First-principles data

Within r2SCAN+rVV10, MgCN2 (magnesium cyanamide) (R-3m, rhombohedral) is found to have a net magnetic moment of 0.00 μB/formula unit.

Within DFT (LDA), TiTaN2O (Fmmm, orthorhombic) is found to have a magnetic moment of 0.00 μB/formula unit.

Sb2RuFeO6 (R3, rhombohedral) was studied in DFT-PBE (remark: doubtful; another spin order may be lower), where its net magnetic moment equals 3.72 μB/formula unit.

MgPdAu4 (C2/m) was studied in DFT (r2SCAN), where its net moment equals 0.00 μB per formula unit.

Ag2Sc2NpS6 (C2/m, monoclinic) was studied in DFT (r2SCAN), where its magnetic moment per formula unit equals 0.00 μB.

Within DFT (r2SCAN), Mg15AlTe16 (C2/m, monoclinic) is found to have a magnetic moment per formula unit of 0.00 μB.

CrTiCN (R3m, rhombohedral) was studied in DFT-PBEsol (remark: not the ground state), where its magnetic moment equals 1.53 μB/formula unit.

Cs2TlTiCl6 (P-1, triclinic) was studied in r2SCAN+U+rVV10, where its magnetic moment equals 1.0 μB per formula unit.